With an independent-particle absorption spectrum (r2SCAN, shifted to HSE06's gap), we obtain for chalcopyrite silver thioaluminate [I-42d] a theoretical maximum solar cell efficiency for a film 50 nm thick of 0.5 % and a calculated offset of the absorption edge above Eg of 0.19 eV. Calculations on the sodium lithium telluride NaLiTe [Pnma] with an independent-particle absorption spectrum (r2SCAN, shifted to HSE06's gap) yield a theoretical maximum solar cell efficiency for a film 50 nm thick of 0.8 % and a calculated offset of the absorption edge above Eg of 0.11 eV.